DFT results

compound & symmetry & functional & result & experiment \\
\hline
SrZnAs2 & I4/mmm & r²SCAN & energy above the hull (EAH) 54 meV atom⁻¹; E$_{coh}$ 3.05 eV/atom; DOS(E$_F$) 0.18 per eV per atom; band-structure Sommerfeld coefficient γ$_{band}$ 1.72 mJ/(mol K²); ρ 5.50 g/cm³ & - \\
tetragonal V$_3$RhIr$_2$ & P4/mmm, #123 & r²SCAN & energy above the hull (EAH) 49 meV atom⁻¹; E$_{coh}$ 6.12 eV/atom; DOS(E$_F$) 0.86 per eV per atom; band-structure Sommerfeld coefficient γ$_{band}$ 12.12 mJ/(mol K²); ρ 12.96 g/cm³; formation energy with SOC -0.507 eV/atom & - \\
LaMg2Cu2 & I4/mmm & r²SCAN & energy above the hull (EAH) 35 meV atom⁻¹; E$_{coh}$ 3.16 eV/atom; DOS(E$_F$) 0.66 per eV per atom; band-structure Sommerfeld coefficient γ$_{band}$ 7.75 mJ/(mol K²); ρ 4.96 g/cm³ & - \\
orthorhombic Cs$_3$GaSn$_4$ & Pmmn, #59 & r²SCAN & energy above the hull (EAH) 30 meV atom⁻¹; E$_{coh}$ 2.55 eV/atom; DOS(E$_F$) 0.39 per eV per atom; band-structure Sommerfeld coefficient γ$_{band}$ 7.36 mJ/(mol K²); ρ 4.58 g/cm³; formation energy with SOC -0.307 eV/atom & - \\
orthorhombic Ta$_3$Ag & Cmmm, #65 & r²SCAN & energy above the hull (EAH) 125 meV atom⁻¹; E$_{coh}$ 6.57 eV/atom; DOS(E$_F$) 0.75 per eV per atom; band-structure Sommerfeld coefficient γ$_{band}$ 7.04 mJ/(mol K²); ρ 15.22 g/cm³; formation energy with SOC 0.119 eV/atom & - \\
Sc4CSeS2 & P2/m & r²SCAN & energy above the hull (EAH) 50 meV atom⁻¹; E$_{coh}$ 5.77 eV/atom; DOS(E$_F$) 0.33 per eV per atom; band-structure Sommerfeld coefficient γ$_{band}$ 6.16 mJ/(mol K²); ρ 4.04 g/cm³ & - \\
Ca2Ge2Sb & P4/mbm & r²SCAN+rVV10 & energy above the hull (EAH) 109 meV atom⁻¹; E$_{coh}$ 3.75 eV/atom; DOS(E$_F$) 0.22 per eV per atom; band-structure Sommerfeld coefficient γ$_{band}$ 2.60 mJ/(mol K²); ρ 4.69 g/cm³; formation energy with SOC -0.684 eV/atom & - \\
orthorhombic HfCuGa$_2$ & Cmcm, #63 & r²SCAN & energy above the hull (EAH) 48 meV atom⁻¹; E$_{coh}$ 4.34 eV/atom; DOS(E$_F$) 0.43 per eV per atom; band-structure Sommerfeld coefficient γ$_{band}$ 4.04 mJ/(mol K²); ρ 10.12 g/cm³; formation energy with SOC -0.357 eV/atom & - \\
hexagonal ZrTi$_6$Sn$_6$ & P6/mmm, #191 & r²SCAN & energy above the hull (EAH) 0.0 meV atom⁻¹; E$_{coh}$ 4.54 eV/atom; DOS(E$_F$) 0.47 per eV per atom; band-structure Sommerfeld coefficient γ$_{band}$ 14.4 mJ/(mol K²); ρ 6.82 g/cm³; formation energy with SOC -0.435 eV/atom & - \\
CrB-type nickel monoboride (NiB) & - & r²SCAN & energy above the hull (EAH) 2 meV atom⁻¹; E$_{coh}$ 5.67 eV/atom; DOS(E$_F$) 0.26 per eV per atom; band-structure Sommerfeld coefficient γ$_{band}$ 1.22 mJ/(mol K²); ρ 7.31 g/cm³ & density = 7.13 g/cm³ (CrB type) \\
tetragonal BaCuAl & P4/nmm, #129 & r²SCAN+rVV10 & energy above the hull (EAH) 56 meV atom⁻¹; E$_{coh}$ 3.55 eV/atom; DOS(E$_F$) 0.59 per eV per atom; band-structure Sommerfeld coefficient γ$_{band}$ 4.17 mJ/(mol K²); ρ 4.39 g/cm³ & - \\
YRuGe2 & Immm & r²SCAN & energy above the hull (EAH) 58 meV atom⁻¹; E$_{coh}$ 5.21 eV/atom; DOS(E$_F$) 0.57 per eV per atom; band-structure Sommerfeld coefficient γ$_{band}$ 5.40 mJ/(mol K²); ρ 7.36 g/cm³ & - \\
orthorhombic Sr$_2$SnBi$_2$ & Immm, #71 & r²SCAN+rVV10 & energy above the hull (EAH) 39 meV atom⁻¹; E$_{coh}$ 3.27 eV/atom; DOS(E$_F$) 0.37 per eV per atom; band-structure Sommerfeld coefficient γ$_{band}$ 4.35 mJ/(mol K²); ρ 6.92 g/cm³; formation energy with SOC -0.778 eV/atom & - \\
tetragonal SrNi$_4$P$_3$ & P4/mmm, #123 & r²SCAN & energy above the hull (EAH) 38 meV atom⁻¹; E$_{coh}$ 4.55 eV/atom; DOS(E$_F$) 0.60 per eV per atom; band-structure Sommerfeld coefficient γ$_{band}$ 11.28 mJ/(mol K²); ρ 5.76 g/cm³ & - \\
cubic Au$_2$TiGa & Fm$\bar{3}$m, #225 & r²SCAN & energy above the hull (EAH) 100 meV atom⁻¹; E$_{coh}$ 3.92 eV/atom; DOS(E$_F$) 0.43 per eV per atom; band-structure Sommerfeld coefficient γ$_{band}$ 4.08 mJ/(mol K²); ρ 12.82 g/cm³; formation energy with SOC -0.345 eV/atom & - \\
V4InAlC2 & P-6m2 & r²SCAN & energy above the hull (EAH) 15 meV atom⁻¹; E$_{coh}$ 5.49 eV/atom; DOS(E$_F$) 0.61 per eV per atom; band-structure Sommerfeld coefficient γ$_{band}$ 11.52 mJ/(mol K²); ρ 6.11 g/cm³ & - \\
orthorhombic CoNi$_{14}$Ru & Amm2, #38 & r²SCAN & energy above the hull (EAH) 48 meV atom⁻¹; E$_{coh}$ 4.72 eV/atom; DOS(E$_F$) 1.06 per eV per atom; band-structure Sommerfeld coefficient γ$_{band}$ 40.2 mJ/(mol K²); ρ 9.42 g/cm³ & - \\
rhombohedral Pb$_2$ZnNiO$_6$ & R3, #146 & r²SCAN+U & energy above the hull (EAH) 9 meV atom⁻¹; DOS(E$_F$) 0.007 per eV per atom; band-structure Sommerfeld coefficient γ$_{band}$ 0.17 mJ/(mol K²); ρ 8.75 g/cm³; formation energy with SOC -1.177 eV/atom & - \\
monoclinic LaSn$_3$S$_6$ & P2$_1$/m, #11 & r²SCAN+rVV10 & energy above the hull (EAH) 89 meV atom⁻¹; E$_{coh}$ 4.26 eV/atom; DOS(E$_F$) 0.40 per eV per atom; band-structure Sommerfeld coefficient γ$_{band}$ 9.3 mJ/(mol K²); ρ 4.78 g/cm³; formation energy with SOC -0.948 eV/atom & - \\
cubic TiVMnFe & F$\bar{4}$3m, #216 & r²SCAN & energy above the hull (EAH) 76 meV atom⁻¹; E$_{coh}$ 4.46 eV/atom; DOS(E$_F$) 0.59 per eV per atom; band-structure Sommerfeld coefficient γ$_{band}$ 5.52 mJ/(mol K²); ρ 6.53 g/cm³ & - \\
monoclinic Mg$_3$RhIn & C2/m, #12 & r²SCAN & energy above the hull (EAH) 89 meV atom⁻¹; E$_{coh}$ 2.88 eV/atom; DOS(E$_F$) 0.41 per eV per atom; band-structure Sommerfeld coefficient γ$_{band}$ 4.90 mJ/(mol K²); ρ 4.76 g/cm³ & - \\
rhombohedral La$_2$Fe$_3$Co & R$\bar{3}$m, #166 & r²SCAN & energy above the hull (EAH) 271 meV atom⁻¹; E$_{coh}$ 4.25 eV/atom; DOS(E$_F$) 0.86 per eV per atom; band-structure Sommerfeld coefficient γ$_{band}$ 12.24 mJ/(mol K²); ρ 7.87 g/cm³ & - \\
triclinic Rh$_2$Pd$_3$Pt$_2$ & P$\bar{1}$, #2 & r²SCAN & energy above the hull (EAH) 40 meV atom⁻¹; E$_{coh}$ 4.92 eV/atom; DOS(E$_F$) 1.13 per eV per atom; band-structure Sommerfeld coefficient γ$_{band}$ 18.69 mJ/(mol K²); ρ 14.66 g/cm³; formation energy with SOC 0.010 eV/atom & - \\
Ag2IrCl6 & R-3 & r²SCAN+rVV10 & energy above the hull (EAH) 0.0 meV atom⁻¹; E$_{coh}$ 3.13 eV/atom; DOS(E$_F$) 0.72 per eV per atom; band-structure Sommerfeld coefficient γ$_{band}$ 15.21 mJ/(mol K²); ρ 5.16 g/cm³; formation energy with SOC -0.713 eV/atom & - \\